| formula | space group | case | functional | remark | result |
|---|---|---|---|---|---|
| tetragonal BaAu₂F₈ | I422 | - | r²SCAN | - | n-type DOS effective mass 8.2 m₀; effective conduction band density of states (300 K) 5.9e+20 per cm³; E_CB2 − E_CB1 0.05 eV; hole effective mass 5.2 m₀; density-of-states mass md* for holes 6.9 m₀; NV (300 K) 4.5e+20 per cm³ |
| monoclinic C₆H₄O₂NI | P2₁ | - | r²SCAN+rVV10 | - | number of electrons in occupied 2p states per C atom 2.7; centre of gravity of the occupied C 2p states with respect to the top of the valence band -4.50 eV; number of electrons in occupied 1s states per H atom 0.7; centre of gravity of the occupied H 1s states with respect to the top of the valence band -5.58 eV; number of electrons in occupied 2p states per O atom 4.3; centre of gravity of the occupied O 2p states with respect to the top of the valence band -3.40 eV |
| face-centered cubic Pt(100)/orthorhombic PtGe₂(101) interface | - | - | r²SCAN+rVV10 | - | separation work 3.68 J/m2; shortest nearest-neighbour distance across the interface 2.37 Å |
| CuGaSeS | I212121 | holes | r²SCAN + SOC | The undoped crystal's own electrons and holes change the coefficient by 10 μV/K or more up to 10¹⁸ per cm³ at 900 K, and the second set's often at heavier doping and lower temperature too. Those values hang on the gap, and on giving electrons and holes the same relaxation time. r2SCAN usually makes a gap too narrow. HSE06 gives these bands a gap of 1.72 eV | highest power factor normalised by the relaxation time at room temperature 14 ×10¹⁰ W/(m K² s); highest power factor normalised by the relaxation time at 600 K 43 ×10¹⁰ W/(m K² s); highest power factor normalised by the relaxation time at 900 K 64 ×10¹⁰ W/(m K² s) |
| a-Hf-Al-O-N (cation ratio Hf:Al = 72:28, N/(N+O) = 0.5) | - | - | r²SCAN+rVV10 | a learned potential made the glass | harmonic heat capacity at 500 K 0.344 J g⁻¹ K⁻¹; harmonic heat capacity at 600 K 0.357 J g⁻¹ K⁻¹ |
| MgZnFe4O8 | R3m | - | HSE | - | theoretical smallest direct band-gap energy Eg,dir 3.22 eV |
| orthorhombic Na₄PbF₆ | Cmcm | - | r²SCAN shifted to the HSE06 gap + SOC | - | refractive index na at 589 nm 1.59; nb(589 nm) 1.55; refractive index n in the crystallographic c direction at λ = 589 nm 1.55 |
| monoclinic Cs₅BiMo₄O₁₆ | C2/c | antisite bismuth on the molybdenum sublattice, site 8f at 0.21 0.31 0.64, in the growth that favours it most | r²SCAN with HSE06 band edges | - | defect formation energy E^f for a mid-gap Fermi level 3.29 eV |